Calculated properties

crystal	space group	system	method	remark	theoretical band gap [eV]	experimental value
LaCoNiP2	I-4m2	+2% biaxial strain in the (001) plane, other dimensions held	HSE12	doubtful: it relaxed to a cell whose proportions differ from the given one's by over 8%	0.00	-
In3Ga4Sb3As4	R3m, #160	-	DFT (r2SCAN)	-	0.00	-
La2Au	Pnma, #62	-	r²SCAN+D4	-	0.00	-
CeOF	P4/nmm	-	PBEsol+SOC	-	0.00	-
2H-WSe2	P63/mmc, #194	start: r²SCAN	GW (G0W0@r²SCAN)	-	1.47	band gap = 1.2 eV (2H, bulk, indirect)
C6H6I2N2O	P-1, #2	-	hybrid DFT (HSE06)	-	2.95	-
Ge3N4	P31c	-	hybrid DFT (HSE06)	-	3.80	-
Hf5Rh4Cu	P4/mmm	(110) surface, 6.9 Å film	DFT (r2SCAN)	-	0.00	-